Computed values

1. Ti4MoTe4 (space group I4/m): PBEsol cell volume V 368.3 Å³, number of formula units Z 2
2. Cr3AgO8 (chromium silver oxide) (space group C2/m): AM05 volume of the unit cell 321.3 Å³, number of atoms in the cell 24, volume per atom 13.39 Å³
3. intermetallic Nb6WPt (space group I4/mmm): PBEsol unit cell volume (Z = 2) 271.1 Å³, volume per atom 16.94 Å³
4. Sn2NbTaZrHf (space group C2): r2SCAN+D3(BJ)-ATM volume of the unit cell 249.9 Å³, number of atoms in the cell 12
5. intermetallic LaAg (space group R-3m): r2SCAN unit cell volume (hexagonal axes) 166.5 Å³, number of formula units Z 3, volume per atom 27.75 Å³
6. Al2TeS4 (space group I4/m): r2SCAN+rVV10 unit cell volume (Z = 2) 321.6 Å³
7. V8O15 (vanadium oxide) (space group P-1): r2SCAN unit cell volume (46 atoms) 456.8 Å³
8. Mg19C3N7S2I (space group P63/mmc): r2SCAN cell volume 937.6 Å³, number of atoms in the cell 64
9. zincblende HgSe: rev-vdW-DF2 unit cell volume (Z = 4) 240.6 Å³, volume per atom 30.08 Å³
10. CdTlF6 (cadmium thallium fluoride) (space group P-1): r2SCAN+D3(BJ) unit cell volume (8 atoms) 123.4 Å³
11. LiHfRhSi (space group F-43m): r2SCAN volume of the conventional unit cell 228.7 Å³, number of formula units Z 4
12. MgLiF3 (space group Pm-3m): PBEsol unit cell volume 57.79 Å³, number of atoms in the cell 5